Compound & Space group & Functional & Remark & Magnetic moment [μB/formula unit] \\
\hline
LaAgCdP₂ & P3m1 & r²SCAN+rVV10 & - & 0.00 \\
Li₅Ni₂Fe₅O₁₂ & C2 & r²SCAN+U & - & 0.00 \\
Ni₂(AsO₄)F & I4₁/amd & PBE+U & - & 0.00 \\
CoCrO₄ & Cmcm & DFT (PBE) & other calculations of this phase find no net moment & 0.70 \\
Zr₂FeH₃ & P6₃/mmc & DFT (r2SCAN) & - & 1.28 \\
NiTiO₂Br₂ & Pmm2 & LDA+U & another spin order may be lower & 2.00 \\
Ca₂RuAgO₆ & R3 & DFT (r2SCAN) & - & 1.0 \\
LiAl(SeO₄)₂ & C2/m & DFT (r2SCAN) & - & 0.00 \\
Na₂CdPb & F-43m & DFT (PBE) & - & 0.00 \\
Cu₂ZnSiTe₂S₂ & P1 & HSE06+D3 & - & 0.00 \\
NiV2MoO6 & R3 & DFT (r2SCAN) & not the ground state & 2.03 \\
Y₉In₃N₂ & P-3m1 & r²SCAN+rVV10 & the magnetic order is undecided & 1.79 \\